{"formula": "lanthanum cuprate", "sg": "Cmce, No. 64", "case": "neutral O-site vacancy, 8e site (0.25, 0.49, 0.25), under O-rich conditions", "xc": "DFT (r2SCAN)", "formation energy before relaxation [eV]": 3.79, "change in net magnetic moment [μB]": 0.0}
{"formula": "Cu₄SiP₈", "sg": "I4₁/a, No. 88", "case": "neutral Cu-site vacancy, copper-rich environment", "xc": "DFT (r2SCAN)", "formation energy before relaxation [eV]": 1.23}
{"formula": "In₄Pt₄Y", "sg": "P6₃/mmc, No. 194", "case": "neutral Y-site vacancy, yttrium-rich environment", "xc": "DFT (r2SCAN)", "formation energy before relaxation [eV]": 5.23}
{"formula": "spinel Rh₂CoS₄", "case": "neutral Co-site vacancy, cobalt-rich environment", "xc": "DFT (r2SCAN)", "formation energy before relaxation [eV]": 1.94}
{"formula": "orthorhombic Al₆Mn", "case": "neutral Al-site vacancy, 8f site at (0, 0.36, 0.1), Al-rich conditions", "xc": "DFT (r2SCAN)", "formation energy before relaxation [eV]": 1.16, "change in net magnetic moment [μB]": 0.4}
{"formula": "Ba2Ag2CoO2Se2", "sg": "I4/mmm", "case": "neutral Se vacancy, Se-rich", "xc": "DFT (r2SCAN)", "remark": "Another defect let the crystal relax to a form that is 6 meV per atom lower, so the crystal is unstable at 0 K", "formation energy before relaxation [eV]": 2.84, "change in net magnetic moment [μB]": 0.0}
{"formula": "Ga₂Ru₂YLa", "sg": "P3̄m1, No. 164", "case": "neutral Ru-site vacancy, ruthenium-rich environment", "xc": "DFT (r2SCAN)", "remark": "Another defect let the crystal relax to a form that is 5 meV per atom lower, so the crystal may be unstable, though in a metal so small a gain may come from the sampling of k-points", "formation energy before relaxation [eV]": 0.61, "change in net magnetic moment [μB]": 0.0}
{"formula": "half-Heusler SnIrNb", "case": "neutral Nb-site vacancy, niobium-rich environment", "xc": "DFT (r2SCAN)", "formation energy before relaxation [eV]": 4.78, "change in net magnetic moment [μB]": 1}
{"formula": "YPd2Ge2", "sg": "I4/mmm", "case": "neutral Y vacancy, Y-rich", "xc": "DFT (r2SCAN)", "formation energy before relaxation [eV]": 4.26, "change in net magnetic moment [μB]": 0.0}
{"formula": "Cd₄MgO₅", "sg": "I4̄, No. 82", "case": "neutral Mg-site vacancy, magnesium-rich environment", "xc": "DFT (r2SCAN)", "formation energy before relaxation [eV]": 9.73, "change in net magnetic moment [μB]": 2}
{"formula": "Zn₁₂Ag₃Ti", "sg": "P4/mmm, No. 123", "case": "neutral Ag-site vacancy, Wyckoff position 1b (0, 0, 0.5), in the Ag-rich limit", "xc": "DFT (r2SCAN)", "formation energy before relaxation [eV]": 0.43, "change in net magnetic moment [μB]": 0.0}
{"formula": "AlTa₄C₃", "sg": "P6₃/mmc, No. 194", "case": "neutral Al-site vacancy, aluminum-rich environment", "xc": "DFT (r2SCAN)", "formation energy before relaxation [eV]": 2.01, "change in net magnetic moment [μB]": 0.0}
{"formula": "alpha-pentatantalum trisilicide", "case": "neutral Si-site vacancy, Wyckoff position 8h (0.37, 0.87, 0), in the Si-rich limit", "xc": "DFT (r2SCAN)", "formation energy before relaxation [eV]": 2.57, "change in net magnetic moment [μB]": 0.0}
{"formula": "cubic Mo₄GaSe₈", "case": "neutral Se-site vacancy, 16e site (0.14, 0.14, 0.14), under Se-rich conditions", "xc": "DFT (r2SCAN)", "formation energy before relaxation [eV]": 3.70, "change in net magnetic moment [μB]": 0.0}
{"formula": "AgZn2InTe4", "sg": "I-42m", "case": "neutral In vacancy, In-rich", "xc": "r²SCAN+rVV10", "formation energy before relaxation [eV]": 3.57, "change in net magnetic moment [μB]": 1.2}
{"formula": "Al₂Sr₃As₄", "sg": "C2/c, No. 15", "case": "neutral Al-site vacancy, aluminum-rich environment", "xc": "r²SCAN+rVV10", "formation energy before relaxation [eV]": 4.22, "change in net magnetic moment [μB]": 1}
{"formula": "rock-salt strontium oxide", "case": "neutral O-site vacancy, oxygen-rich environment", "xc": "DFT (r2SCAN)", "formation energy before relaxation [eV]": 7.04, "change in net magnetic moment [μB]": 0.0}
{"formula": "Ho3ReB7", "sg": "Cmcm", "case": "neutral B vacancy, site 4c at 0 0.46 0.25, B-rich", "xc": "DFT (r2SCAN)", "formation energy before relaxation [eV]": 3.05}
{"formula": "ZnMg₃S₄", "sg": "P4̄3m, No. 215", "case": "neutral Zn-site vacancy, zinc-rich environment", "xc": "DFT (r2SCAN)", "formation energy before relaxation [eV]": 5.41, "change in net magnetic moment [μB]": 2}
{"formula": "Ga3AlN4", "sg": "P-43m", "case": "neutral N vacancy, N-rich", "xc": "DFT (r2SCAN)", "formation energy before relaxation [eV]": 4.69, "change in net magnetic moment [μB]": 1}
{"formula": "monoclinic MnSb₂S₄", "case": "neutral Sb-site vacancy, 4i, frac. coords. 0.35 0 0.13, μ_Sb at the Sb-rich limit", "xc": "r²SCAN+rVV10", "formation energy before relaxation [eV]": 2.69, "change in net magnetic moment [μB]": 1}
{"formula": "PdTiSi", "sg": "Pnma, No. 62", "case": "neutral Pd-site vacancy, palladium-rich environment", "xc": "DFT (r2SCAN)", "formation energy before relaxation [eV]": 2.83, "change in net magnetic moment [μB]": 0.0}
{"formula": "Cr₄NiZnS₈", "sg": "F4̄3m, No. 216", "case": "neutral Ni-site vacancy, nickel-rich environment", "xc": "DFT (r2SCAN)", "formation energy before relaxation [eV]": 1.86, "change in net magnetic moment [μB]": 0.0}
{"formula": "Ta₄Li₂O₁₁", "sg": "R3̄c, No. 167", "case": "neutral O-site vacancy, 12c site (0, 0, 0.09), under O-rich conditions", "xc": "DFT (r2SCAN)", "formation energy before relaxation [eV]": 5.76, "change in net magnetic moment [μB]": 0.0}
{"formula": "orthorhombic potassium dihydrogen phosphate", "case": "neutral O-site vacancy, Wyckoff position 16b (0.03, 0.39, 0.12), in the O-rich limit", "xc": "DFT (r2SCAN)", "formation energy before relaxation [eV]": 6.08, "change in net magnetic moment [μB]": 0.0}
{"formula": "La₂₁Mn₈C₁₂Bi₇", "sg": "Fm3̄m, No. 225", "case": "neutral Mn-site vacancy, manganese-rich environment", "xc": "DFT (r2SCAN)", "formation energy before relaxation [eV]": 3.01, "change in net magnetic moment [μB]": 3.3}
{"formula": "SRO", "sg": "C222₁, No. 20", "case": "neutral Ru-site vacancy, ruthenium-rich environment", "xc": "DFT (r2SCAN)", "formation energy before relaxation [eV]": 4.58, "change in net magnetic moment [μB]": 2}
{"formula": "L12 Co₃Ta", "sg": "Pm3̄m, No. 221", "case": "neutral Co-site vacancy, cobalt-rich environment", "xc": "DFT (r2SCAN)", "formation energy before relaxation [eV]": 1.99, "change in net magnetic moment [μB]": -1.1}
{"formula": "BiTb₂O₂", "sg": "I4/mmm, No. 139", "case": "neutral O-site vacancy, oxygen-rich environment", "xc": "DFT (r2SCAN)", "formation energy before relaxation [eV]": 6.82}
{"formula": "Co₂FeB", "sg": "Pnma, No. 62", "case": "neutral Fe-site vacancy, iron-rich environment", "xc": "DFT (r2SCAN)", "formation energy before relaxation [eV]": 1.94, "change in net magnetic moment [μB]": -2.8}
{"formula": "Sr3Si2As4", "sg": "C2/c", "case": "neutral Sr vacancy, site 4e at 0 0.81 0.25, Sr-rich", "xc": "r²SCAN+rVV10", "formation energy before relaxation [eV]": 5.47}
{"formula": "Pd₅B₂", "sg": "C2/c, No. 15", "case": "neutral Pd-site vacancy, 8f site at (0.21, 0.07, 0.31), Pd-rich conditions", "xc": "DFT (r2SCAN)", "formation energy before relaxation [eV]": 1.91, "change in net magnetic moment [μB]": 0.0}